Computed values

crystal  symmetry  theory  magnetic moment [μB/formula unit]
Zr2FeZn  P4/mmm  r2SCAN  0.43
VMnNi2  P4/mmm  r2SCAN  1.83